We ran PBEsol+DMFT on orthorhombic Au5Mo [#38] and found that its Sommerfeld coefficient γ is 25.026 mJ/(mol K²). We ran PBEsol+DMFT on Cs2NiH5 [P4/mmm] and found that its Sommerfeld coefficient γ is 1.520 mJ/(mol K²).